DFT results

We ran r2SCAN+rVV10 on Zn2SnO3(CO3) (P2/m) and found that its density is 5.41 g/cm³, its energy above competing phases is 74 meV/atom and its cohesive energy is 4.82 eV/atom.

We ran r2SCAN+rVV10 on Hf<sub>2</sub>Pt<sub>2</sub>InSb (I-42d, No. 122) and found that its density is 12.90 g/cm³, its energy above competing phases is -114 meV/atom and its cohesive energy is 6.20 eV/atom.